First-principles data

crystal; symmetry; method; result
LaScAl2O6; Imm2; r²SCAN; "conventional cell volume (20 atoms) 205.4 Å³; volume per atom 10.27 Å³"
hexagonal W₃VCN₃; P-6m2; r²SCAN; "unit cell volume 78.77 Å³; number of atoms in the cell 8; volume per atom 9.846 Å³"
Ca4N4SeS; C2; PET-MAD-S 1.6 (machine-learned potential); "volume of the unit cell 363.6 Å³; number of formula units Z 2; volume per atom 18.18 Å³"
CaMgPd2Si2; P-3m1; PET-OMat-S (machine-learned potential); volume of the unit cell (Z = 1) 110.7 Å³